First-principles data

HSE06+D3(BJ) run on Mo3S6SnTe2 [P3m1] finished: cell volume per atom = 19.1 Å3/atom
r²SCAN run on sapphire (Al2O3), (C_Al + Zr_Al) complex (remark: C_Al–Zr_Al(-2) has rearranged away from the named sites; the host may rearrange around C_Al–Zr_Al(-2); the host may rearrange around C_Al(-3)) finished: binding energy for C_Al′′′ + Zr_Al^{•} → (C_Al–Zr_Al)′′ (energy released on pairing) = 2.63 eV